1. CdSnSbP (Cc, No. 9): r2SCAN conventional cell volume (16 atoms) 477.4 Å³
2. CaB6 (calcium hexaboride) (Pm-3m, No. 221): vdW-DF-cx unit cell volume 70.98 Å³, number of formula units Z 1
3. Zr2Ni3Si4 (Cmce, No. 64): PBEsol unit cell volume (Z = 4) 481.3 Å³, volume per atom 13.37 Å³
4. Ba2SmInSe5 (Cmc21, No. 36): optB86b-vdW cell volume V 1077 Å³, number of atoms in the cell 36
5. half-Heusler LiInSn: SCAN volume of the conventional unit cell 298.5 Å³, number of atoms in the cell 12
6. Ba4ZnCd (P2/m): WC (remark: doubtful: it relaxed to a cell whose proportions differ from the given one's by over 8%) conventional cell volume 227.2 Å³, number of formula units Z 1, volume per atom 37.87 Å³
7. Zr4InO2S (P-6m2, No. 187): SevenNet-0 (machine-learned potential) cell volume V 130.8 Å³, number of atoms in the cell 8
8. LaAgAuSi2 (I-4m2, No. 119): r2SCAN volume of the unit cell (10 atoms) 196.1 Å³
9. Pt2CoPdNi4Si4 (Amm2): PBEsol unit cell volume (Z = 2) 290.6 Å³
10. Mg2GdLi (I4/mmm, No. 139): HSEsol unit cell volume (8 atoms) 194.6 Å³, volume per atom 24.33 Å³
11. Zr2Ni9Al (P4/mmm, No. 123): r2SCAN volume of the conventional unit cell (Z = 1) 146.2 Å³
12. Ca3SiF2 (Cmcm, No. 63): PBEsol volume of the unit cell (24 atoms) 502.2 Å³